DFT results

TaNbAu8 [P4/m] / LDA / density of states N(E) averaged over approximately EF ± 0.2 eV 0.837 states/eV per atom
SnNaGeCl₅ [C2/c, No. 15] / r2SCAN+rVV10 / ΔHf -1.30 eV atom⁻¹
D022-Al₃Mg / PBEsol / elastic-constant Debye temperature TD 475.8 K
InTeS [P21/c] / HSEsol / ΔHf -0.45 eV atom⁻¹
CuPd₂Ga [Fm3̄m, No. 225] / r2SCAN / cell volume per atom 13.7 Å³/atom
double perovskite RuLa₂LiO₆, +2.4% biaxial (001) strain at constant perpendicular cell length / PBEsol / absorption edge at α = 10 μm⁻¹ 1.905 eV / R(589 nm) 32.17 % / RI at 589 nm 3.252 / Im(ñ) at 589 nm 1.047 / RI at 193 nm 2.244 / Im(ñ) at 193 nm 1.250
trigonal NbLiO₃ / the study of doping limits (r2SCAN, against HSE06's band edges) / upper limit of the Fermi level under n-type doping, measured down from the CBM 0.48 eV / p-type doping limit relative to the valence band maximum 2.10 eV
NaSi [C2/c], N on Si's site, site 8f at 0.06 0.2 0.69, in the growth that favours it most / r2SCAN with HSE06 band edges / ΔHf (EF = E_VBM + Eg/2) 2.59 eV
MnSi₂ [P4/mmm, No. 123] / r2SCAN / volume scaling exponent of the magnetic moment 0.54 / bulk modulus under hydrostatic loading 184 GPa
CuC2NH2Br [P-1], sheet, 1 layer / rVV10 / cleavage energy 0.32 J m⁻²
HfSbS₄ [C2/m, No. 12], two-dimensional (2D) nanosheet, 2L / r2SCAN+D3(BJ) (remark: doubtful) / workfunction 5.95 eV
Hf2TiCoV4Ge4 [Amm2] / PBEsol / lowest optical phonon frequency at Γ (imaginary shown as negative) -58.91 cm^-1
YSbS₃ [P2₁/m, No. 11], antimony antisite on the sulfur site (Sb_S), Wyckoff position 2e (0.46, 0.25, 0.33), at the chemical potential limit most favorable to the defect / r2SCAN+rVV10 with HSE06 band edges / defect formation energy at the valence band maximum (q = +1) 0.47 eV / defect formation energy at the valence band maximum (q = 0) 1.52 eV / defect formation energy at the valence band maximum (q = -1) 2.13 eV
C₁₀H₁₈CoN₂O₈ [P2₁/c, No. 14] / r2SCAN+rVV10 / incompressibility 21 GPa
Sr2Rh2Ga [Immm] / r2SCAN / lightness (L*) 74 / CIELAB a* 0.00 / CIELAB b* 2 / CIELAB chroma C* 2
BiYSe₃ [P2₁/m, No. 11] / r2SCAN with spin–orbit coupling (remark: The undoped crystal's own electrons and holes change the coefficient by 10 μV/K or more up to 10¹⁸ per cm³ at 900 K, and the second set's often at heavier doping and lower temperature too. Those values hang on the gap, and on giving electrons and holes the same relaxation time. r2SCAN usually makes a gap too narrow. HSE06 gives these bands a gap of 1.04 eV) / relaxation-time-normalized electrical conductivity of the undoped crystal at 600 K 0.0013 ×10¹⁸ per Ω m s / relaxation-time-normalized electrical conductivity of the undoped crystal at 900 K 0.034 ×10¹⁸ per Ω m s